GdNdO2Os2P2 in No. 99 by r²SCAN => net moment without the 4f moments of Nd 0.00 μB per formula unit
CuGaIrSr in No. 160 by r²SCAN => calculated band gap 0.0 eV
Cs3LiO16Ti7 in No. 1, substitutional Ce on the Li site, optimal growth conditions for forming the defect by r2SCAN with HSE06 band edges (remark: further charges may be stable) => formation energy with Fermi level in mid gap -2.72 eV
Ni2RbS3 in No. 166 by r²SCAN => field gradient Vzz (Rb) -3.84 ×10²¹ V/m², field gradient's asymmetry (Rb) 0.00, quadrupole coupling size (Rb) 12.4 MHz, highest NQR line (Rb) 6.20 MHz, field gradient Vzz (S) -3.92 ×10²¹ V/m², field gradient's asymmetry (S) 0.60
Ba4GaO in No. 63, (112) surface by r²SCAN => work function 2.2 eV
C6H6AgNO3S in No. 14, vacancy on the H sublattice, 4e Wyckoff site, (x, y, z) = (0.13, -0.01, 0.61) by r2SCAN+rVV10 with HSE06 band edges (remark: further charges may be stable) => unpaired electrons (charge 0) 1, unpaired electrons (charge -1) 0.00
N4Nb2Y in No. 63 by HSE06 => calculated band gap 0.0 eV
Cu2MoS4 (copper(I) tetrathiomolybdate) in No. 111, substitutional vanadium on the Cu site by r2SCAN+rVV10 with HSE06 band edges (remark: further charges may be stable) => transition level above valence band (+1/0) 0.48 eV, transition level below conduction band (+1/0) 1.34 eV, transition level above valence band (0/-1) 1.81 eV, transition level below conduction band (0/-1) 0.02 eV
AgGaSSe in No. 9 by self-consistent phonons (a learned potential corrected by r2SCAN, on DFT's structure as the potential relaxed it when warm) => temperature from which it is stable by SCPH in a potential corrected to r2SCAN 0.0 K, anharmonicity σ, without zero-point motion, at 300 K by SCPH in a potential corrected to r2SCAN 0.27, static frequency of the softest mode that doubles the cell at 300 K by SCPH in a potential corrected to r2SCAN 27 cm⁻¹, static frequency of the lowest optical mode at Γ at 300 K by SCPH in a potential corrected to r2SCAN 28 cm⁻¹, static frequency of the lowest optical mode at Γ, if it's polar, at 300 K by SCPH in a potential corrected to r2SCAN 28 cm⁻¹, lowest static frequency in the superlattice at 300 K by SCPH in a potential corrected to r2SCAN 26 cm⁻¹
Cu2ZnSiSe4 (copper zinc silicon selenide) in No. 31 by DD-r2SCANH with spin-orbit coupling => calculated band gap 1.7 eV [lab value: band gap = 2.15 eV (wurtz-stannite, indirect, E perpendicular to c, extrapolated to 0 K)]
MgZn3S4 in P-43m, -4.5% biaxial strain in the (001) plane, other dimensions held by SCAN => energy relative to the unstrained cell 50.51 meV/atom, mean in-plane stress, positive in tension -9.374 GPa
ScHfN2 in R-3m by r²SCAN => resistivity times mean free path, ρλ (in the basal plane) 10.51 10⁻¹⁶ Ω m², resistivity times mean free path, ρλ (along c) 10.29 10⁻¹⁶ Ω m², energy relative to the P4/mmm structure 3.10 meV/atom
Hf3BN2 in Immm by r²SCAN => elastic constant (C11) 468 GPa, elastic constant (C12) 111 GPa, elastic constant (C13) 139 GPa, elastic constant (C22) 518 GPa, elastic constant (C23) 102 GPa, elastic constant (C33) 474 GPa
HfSi (hafnium monosilicide) in No. 216 by HSE06+D3 => calculated band gap 0.5 eV
Sr4Sn2Bi5 in P-1, neutral Sn vacancy, 33-atom cell, from the pure elements by PET-OMat-S (machine-learned potential) (remark: doubtful: it relaxed to a cell whose proportions differ from the given one's by over 8%) => formation energy 0.4 eV
Cl2ISi in No. 12 by r2SCAN+rVV10 => calculated least direct gap 4.06 eV, calculated band gap with spin-orbit coupling 3.79 eV